Simulation summary

With DFT-r2SCAN, we obtain for Ir16Sr5O32 (Cm) a unit cell volume of 1530 Å³ and a number of atoms in the cell of 106. Calculations on Nb4N5 (I4/m) with DFT-PBEsol yield a unit cell volume of 198.3 Å³ and a number of formula units Z of 2. Calculations on RhFeTi4 (P4/mmm) with DFT-r2SCAN yield a unit-cell volume (Z = 1) of 88.14 Å³ and a volume per atom of 14.69 Å³. With EAM (force field), we obtain for Ni2Ta3 (I4/mmm) a cell volume of 150.7 Å³ and a number of atoms in the cell of 10. With DFT (LDA), we obtain for Pd2USi2 (I4/mmm) a cell volume V of 160.5 Å³, a number of formula units Z of 2 and a volume per atom of 16.05 Å³. Calculations on MgLa14Sr (P4/mmm) with DFT-r2SCAN yield a volume of the conventional unit cell (Z = 1) of 589.9 Å³. Calculations on HgAu2SiS2Se2 (C2) with PET-OMAD-S+D3(BJ) (machine-learned potential) yield a conventional cell volume of 339.0 Å³ and a number of atoms in the cell of 16. Calculations on Ca3STe2 (P-3m1) with DFT-r2SCAN yield a volume of the conventional unit cell (6 atoms) of 174.6 Å³ and a volume per atom of 29.11 Å³. Calculations on Li4AlGa3O8 (C2) with MACE-MPA-0 (machine-learned potential) yield a cell volume V (32 atoms) of 368.9 Å³ and a volume per atom of 11.53 Å³. With PET-OMat-S (machine-learned potential), we obtain for MgHg6Se5Te2 (R3m) a unit cell volume (hexagonal axes) of 1349 Å³, a number of atoms in the cell of 42 and a volume per atom of 32.12 Å³. Calculations on Li2H6PtO6 (P-3) with rVV10 yield a volume of the conventional unit cell of 113.7 Å³ and a number of formula units Z of 1. With r2SCAN+rVV10, we obtain for ZnMgTe2 (P3m1) a cell volume of 123.0 Å³ and a number of formula units Z of 1. Calculations on Zn2IrY3Mg3 (P-62m) with DFT-PBEsol yield a cell volume V (Z = 1) of 193.7 Å³. With DFT-PBEsol, we obtain for AlAgRu3Ta3 (Pmm2) a cell volume (8 atoms) of 123.8 Å³. Calculations on C12H26N2O10 (P-1) with r2SCAN+rVV10 yield a volume of the conventional unit cell of 392.5 Å³ and a number of atoms in the cell of 50. Calculations on Ca2LaCd2Ge2O12As (Ibca) with DFT-r2SCAN yield a unit cell volume of 2112 Å³, a number of formula units Z of 8 and a volume per atom of 13.20 Å³.